DFT results

According to r2SCAN, monoclinic V6MoRh5 (P2/m, monoclinic) has an energy above hull of 77 meV/atom, a cohesive energy of 5.39 eV/atom, a states at Fermi level of 0.74 per eV per atom, an unenhanced Sommerfeld coefficient of 20.8 mJ/(mol K²) and a density of 9.26 g/cm³.
At the r2SCAN level, orthorhombic Rh5Si3 (Pbam, orthorhombic) shows an energy above hull of 42 meV/atom, a cohesive energy of 5.93 eV/atom, a states at Fermi level of 0.51 per eV per atom, an unenhanced Sommerfeld coefficient of 9.60 mJ/(mol K²) and a density of 9.41 g/cm³. Measurements on Rh5Si3 (Pbam) find a density of 9.562 g/cm³ (X-ray).